DFT results

Cu2Ag2AuZn2 (C2/m, #12)
functional: DFT-r2SCAN
cell volume V: 205.4 Å³
number of formula units Z: 2

Aurivillius-phase PbBi2Nb2O9 (Cmc21, #36)
functional: DFT-HSE06
cell volume V: 795.8 Å³
number of atoms in the cell: 56
volume per atom: 14.21 Å³

Cd2Hg2ZnSe5 (Cm, #8)
functional: Stillinger-Weber (force field)
cell volume V (20 atoms): 536.1 Å³

K2Pb(CO3)2 (R-3m, #166)
functional: DFT-r2SCAN
cell volume V (hexagonal axes, Z = 3): 499.3 Å³
volume per atom: 15.13 Å³

GeAs2S2Te2 (R3m, #160)
functional: rVV10
cell volume V (hexagonal axes): 521.2 Å³
number of formula units Z: 3

FrAuS (Cmcm)
functional: r2SCAN+D3(BJ)
cell volume V (Z = 4): 414.0 Å³
volume per atom: 34.50 Å³

Na4PbO3 (Cc, #9)
functional: DFT-r2SCAN
cell volume V: 546.1 Å³
number of formula units Z: 4

InAlAsSb (R3m, #160)
functional: PET-OMAD-S (machine-learned potential)
cell volume V (hexagonal axes): 273.0 Å³
number of formula units Z: 3